r²SCAN predicts that orthorhombic PrAsO (Imm2) has a conventional cell volume of 253.3 Å³ and a number of formula units Z of 4. PET-OMat-S (machine-learned potential) gives tetragonal ordered In0.2Ga0.8P (I-4m2) a conventional cell volume (20 atoms) of 438.3 Å³ and a volume per atom of 21.92 Å³. r²SCAN gives ZnSi2S5 (C222) a conventional cell volume of 674.9 Å³, a number of atoms in the cell of 32 and a volume per atom of 21.09 Å³. r²SCAN gives orthorhombic potassium scandium zirconium nitride (KSc6Zr2N9) (Cmmm) a conventional cell volume (Z = 2) of 473.8 Å³. r²SCAN predicts that trigonal sodium indium tungsten oxide (NaInW2O8) (P-3m1) has a conventional cell volume (Z = 1) of 190.7 Å³. r²SCAN+D3(BJ)-ATM predicts that cubic strontium indium niobium oxide (Sr2InNbO6) (Fm-3m) has a conventional cell volume (40 atoms) of 543.0 Å³. r²SCAN predicts that monoclinic lithium cerium plutonium sulfide (Li3Ce2PuS6) (C2/m) has a conventional cell volume (24 atoms) of 534.2 Å³. r²SCAN predicts that orthorhombic Na2Mg(PO4)F (Pbcn) has a conventional cell volume (72 atoms) of 827.3 Å³.